Simulation summary

r2SCAN+rVV10 run on MnSbSe2Br [Pnma], at 300 K finished: median heat-carrier speed in the most thermally conductive direction = 1.3 km s⁻¹, median phonon scattering time for heat-carrying modes in the direction of best heat conduction = 6.7 ps